DFT results

Q: What does DFT-PBEsol give for orthorhombic MgScGaS₄ (Imma, #74)?
A: The volume of the unit cell (Z = 4) is 554.6 Å³ and the volume per atom is 19.81 Å³.

Q: What does DFT-PBE give for hexagonal CaGa₂P₂ (P6₃/mmc, #194)?
A: The volume of the conventional unit cell (Z = 2) is 214.4 Å³.